Q: What does PBEsol with spin-orbit coupling, self-consistent give for the iron germanide FeGe2 in I4/mcm, no. 140?
A: The self-consistent anisotropy constant K in PBEsol is -1.09 MJ/m³ and the self-consistent anisotropy energy per magnetic atom in PBEsol is -0.2926 meV.